PBEsol predicts that RhAuSn$_{2}$ (P$\bar{3}$m1, No. 164) has a unit-cell volume (Z = 1) of 82.59 Å³.
r2SCAN gives Mn$_{2}$Fe$_{2}$IrPtAl$_{2}$ (P$\bar{4}$m2, No. 115) a cell volume V (8 atoms) of 108.4 Å³ and a volume per atom of 13.55 Å³.
r2SCAN predicts that Sc5NbCo6 (Immm) has a cell volume (24 atoms) of 367.4 Å³.
r2SCAN gives Pd$_{4}$In$_{3}$ (R$\bar{3}$, No. 148) a conventional cell volume (hexagonal axes) of 719.9 Å³ and a number of formula units Z of 6.
optB88-vdW predicts that α-Sn (Fd-3m) has a cell volume V of 291.7 Å³ and a number of atoms in the cell of 8.
PBE predicts that SrCdAsBr (Pmm2) has a unit cell volume of 131.0 Å³ and a number of formula units Z of 1.
r2SCAN+U gives Rb$_{2}$CoTe$_{3}$O$_{12}$ (Pmna, No. 53) a unit cell volume (Z = 2) of 497.2 Å³.
MACE-MPA-0 (machine-learned potential) gives Al2Mn2Y (I4/mmm) (remark: not the ground state) a unit-cell volume of 182.7 Å³ and a number of formula units Z of 2.
r2SCAN+rVV10 gives K$_{3}$Au$_{3}$Sb$_{2}$ (R$\bar{3}$m, No. 166) a conventional cell volume (hexagonal axes) of 706.6 Å³, a number of atoms in the cell of 24 and a volume per atom of 29.44 Å³.
r2SCAN predicts that corundum-type Cr$_{2}$O$_{3}$ has a conventional cell volume (hexagonal axes) of 288.9 Å³ and a number of atoms in the cell of 30.
SevenNet-l3i5 (machine-learned potential) gives Hf$_{3}$ZrIr$_{4}$Sn$_{4}$ (Pm, No. 6) (remark: doubtful: it relaxed to a cell whose proportions differ from the given one's by over 8%) a volume of the conventional unit cell (12 atoms) of 235.8 Å³.
r2SCAN predicts that cubic HfO$_{2}$ (remark: doubtful) has a cell volume (12 atoms) of 127.5 Å³.
PBE gives K$_{4}$Li$_{2}$Y$_{3}$H$_{10}$ (I4/mmm, No. 139) a unit cell volume (38 atoms) of 732.3 Å³.
HSE06 predicts that Ti$_{2}$TaMoC$_{3}$ (P$\bar{1}$, No. 2) has a unit cell volume of 162.1 Å³ and a number of formula units Z of 2.
HSE06 gives Cd$_{3}$BeS$_{4}$ (I$\bar{4}$2m, No. 121) a volume of the conventional unit cell (Z = 2) of 353.1 Å³ and a volume per atom of 22.07 Å³.
PBEsol predicts that RuNiGaAl (P4mm, No. 99) has a unit cell volume of 50.65 Å³ and a number of formula units Z of 1.
optB88-vdW gives Y$_{2}$AsO$_{2}$ (I4/mmm, No. 139) a volume of the conventional unit cell of 182.4 Å³ and a number of formula units Z of 2.
PBE gives TlIn$_{3}$PAs$_{3}$ (Amm2, No. 38) a cell volume V (Z = 2) of 470.0 Å³.
PBE predicts that NiCu$_{2}$Al (F$\bar{4}$3m, No. 216) has a cell volume V of 194.5 Å³ and a number of atoms in the cell of 16.
PET-OMat-S (machine-learned potential) gives L12 MgAg$_{3}$ a unit-cell volume of 71.80 Å³, a number of atoms in the cell of 4 and a volume per atom of 17.95 Å³.
HISS predicts that CsCaHCl2 (P4/mmm) has a unit cell volume (Z = 1) of 136.8 Å³.
r2SCAN+U gives FeInF$_{6}$ (R$\bar{3}$, No. 148) a cell volume V (hexagonal axes) of 325.4 Å³ and a number of formula units Z of 3.
r2SCAN+D3(BJ) gives AgZnScSe$_{3}$ (Cm, No. 8) a unit cell volume of 306.2 Å³ and a number of formula units Z of 2.
MACE-MPA-0 (machine-learned potential) predicts that VGa3 (Pm-3n) (remark: not the ground state) has a conventional cell volume of 124.5 Å³ and a number of formula units Z of 2.